First-principles data

Q: What does DFT-PBEsol give for Ga4C2SSe [I-4]?
A: The elastic Debye temperature is 450.8 K.

Task: estimate the DFT (r2SCAN) result for InMoO4 [#65].
Answer: elastic Debye temperature 538.4 K

Task: estimate the DFT-PBEsol result for Al2AsSb [#156].
Answer: elastic Debye temperature 316.1 K

Q: What does DFT-PBEsol give for Ag3Na2FrSb2 [#166]?
A: The elastic Debye temperature is 133.2 K.

Task: estimate the DFT-PBEsol result for Zn4CaO5 [#139].
Answer: elastic Debye temperature 522.5 K

Q: What does PET-OMat-S (machine-learned potential) give for Ga6InAs4Sb3 [#8]?
A: The elastic Debye temperature is 266.1 K.